crystal & symmetry & functional & result \\
\hline
WB5 & P-6m2 & r2SCAN & magnetic moment 0.00 μB per formula unit \\
BaSrTa2O4N2 & Cmc2_1 & r²SCAN+rVV10 & net moment per formula unit 0.00 μB \\
pyrophyllite-1Tc (AlSi2O5(OH)) & - & r²SCAN+rVV10 & magnetic moment 0.00 μB per formula unit \\
MgMn4Si8O22 & P1 & r²SCAN+U & net moment m per formula unit 0.00 μ_B \\